DFT results

Calculations on Cd₃Se₂S in Cc, No. 9 with a thermal average over PBEsol's bands (fitted to HSE06's) yield an electron conductivity mass m*c from the HSE06 band structure of 0.139 m_e.